Computed values

crystal & symmetry & theory & result \\
\hline
BiInPt$_5$ & P4/mmm & r2SCAN & states at the Fermi level per eV per atom of its element (Pt 5d) 0.30; states at the Fermi level per eV per atom of its element (In 5s) 0.029; states at the Fermi level per eV per atom of its element (In 5p) 0.20; states at the Fermi level per eV per atom of its element (Bi 6s) 0.094; states at the Fermi level per eV per atom of its element (Bi 6p) 0.15 \\
Bi$_2$In$_2$La & Cmcm & r2SCAN+rVV10 & states at the Fermi level per eV per atom of its element (La 5d) 0.31; states at the Fermi level per eV per atom of its element (La 4f) 0.10; states at the Fermi level per eV per atom of its element (In 5s) 0.14; states at the Fermi level per eV per atom of its element (In 5p) 0.25; states at the Fermi level per eV per atom of its element (Bi 6s) 0.023; states at the Fermi level per eV per atom of its element (Bi 6p) 0.36 \\